Simulation summary

When SnCeNa₂Se₄ [#10] is calculated with r2SCAN+rVV10, the cell volume (8 atoms) is 208.8 Å³.
When Sr3Ni2O6 [I4/mmm] is calculated with DFT-r2SCAN, the cell volume is 287.1 Å³ and the number of atoms in the cell is 22.